Simulation summary

Compound	Space group	Functional	Remark	Result
orthorhombic Y2Cu2Ge	Cmmm, no. 65	BEEF-vdW	-	cell volume 200.9 Å³; number of formula units Z 2; volume per atom 20.09 Å³
NaBaPdH3	P63/mmc	HSE06	-	cell volume (12 atoms) 192.7 Å³
cubic In3AlP4	P-43m, no. 215	r2SCAN+rVV10	-	cell volume 192.7 Å³; number of atoms in the cell 8; volume per atom 24.09 Å³
orthorhombic Y3PdCu2	Cmmm, no. 65	r2SCAN	-	cell volume 252.1 Å³; number of atoms in the cell 12
hexagonal Ba5PbSr2Ta4O18	P-6, no. 174	HSE06	-	cell volume (30 atoms) 493.4 Å³
monoclinic YClBr2	C2/m, no. 12	rev-vdW-DF2	-	cell volume (16 atoms) 531.7 Å³; volume per atom 33.23 Å³
cubic CsInCl3	Fm-3m, no. 225	PET-OMAD-S (machine-learned potential)	-	cell volume (Z = 8) 1289 Å³
Cd4S2SeTe	I-42m	r2SCAN	-	cell volume 456.0 Å³; number of formula units Z 2
Ga3O	P6322	MACE-MPA-0 (machine-learned potential)	-	cell volume 135.0 Å³; number of atoms in the cell 8
Hf3Pd3Cu2AuIn3	Imm2	PET-OMAD-S (machine-learned potential)	-	cell volume (24 atoms) 408.9 Å³
α-Bi2O2(SeO3)	Aem2, no. 39	revPBE	-	cell volume (Z = 8) 1176 Å³; volume per atom 18.38 Å³
CsCl-type sodium fluoride	-	r2SCAN+D3	-	cell volume 21.28 Å³; number of atoms in the cell 2
α-cristobalite silica	P41212, no. 92	non-SCC DFTB (tight binding)	-	cell volume (12 atoms) 162.3 Å³; volume per atom 13.52 Å³
tetragonal manganese metavanadate	I4122, no. 98	PBE	-	cell volume (36 atoms) 1314 Å³
orthorhombic lanthanum lutetium oxide	-	PBEsol	-	cell volume (Z = 4) 288.2 Å³; volume per atom 14.41 Å³
monoclinic GaAlIn2As2PSb	Pm, no. 6	PBEsol	-	cell volume 209.6 Å³; number of formula units Z 1
tetragonal Li2Ni2H5	P4/mmm, no. 123	r2SCAN	-	cell volume (Z = 1) 61.11 Å³; volume per atom 6.790 Å³
triclinic PbSnS2	P-1, no. 2	LDA	-	cell volume (Z = 4) 378.4 Å³; volume per atom 23.65 Å³
trigonal Mo2SSe3	P-3m1, no. 164	GFN1-xTB (tight binding)	doubtful: it relaxed to a cell whose proportions differ from the given one's by over 8%	cell volume (12 atoms) 236.2 Å³
Cu5FeSc2Ga3AlO13	P3m1	r2SCAN+U	-	cell volume (Z = 1) 284.5 Å³
orthorhombic W3Mo3Al2	Pmm2, no. 25	LDA	-	cell volume 118.7 Å³; number of formula units Z 1
tetragonal plutonium oxychloride	P4/nmm, no. 129	r2SCAN	-	cell volume (Z = 2) 108.8 Å³
orthorhombic CrMn2AlB4	Pmmm, no. 47	HSE12s	-	cell volume (8 atoms) 64.65 Å³
Heusler LiAg2In	-	r2SCAN	-	cell volume 283.8 Å³; number of formula units Z 4